Computed values

Compound & Space group & Functional & Electronic density of states at the Fermi level N(EF) [per eV per atom] \\
\hline
CsSe₂ & C2/c & r2SCAN+rVV10 & 0.057 \\
ZrTaC & Pmmn & DFT-r2SCAN & 0.48 \\
Ti₅ZnGa₄ & P4/mmm & DFT-r2SCAN & 0.51 \\
Pd₂Pt₃Au & C2/m & DFT-r2SCAN & 1.53 \\
Pt2RhS4 & Imma & DFT-r2SCAN & 0.52 \\
Nb3RuPt2 & Pmma & DFT-r2SCAN & 0.74 \\
La₂Rh₄PtGe₃ & P4̄m2 & DFT-r2SCAN & 0.56 \\
ScPd₂Pt₅ & I4/mmm & DFT-r2SCAN & 1.01 \\
Zr₈Fe₂Ni & C2/m & DFT-r2SCAN & 0.91 \\
TiCu₄Zn₃ & P4/mmm & DFT-r2SCAN & 0.39 \\
Na₂MgIrO₄ & P2/m & DFT-r2SCAN & 0.29 \\
BaSr₇Nb₈O₂₄ & Pm3̄m & DFT-r2SCAN & 0.25 \\
GdY₃Au₄ & Pm & DFT-r2SCAN & 0.75 \\
Er5Bi3 & Pnma & r2SCAN+rVV10 & 0.63 \\
TaP3 & Imm2 & DFT-r2SCAN & 0.091 \\
Ti3BiN & Cmcm & DFT-r2SCAN & 0.72 \\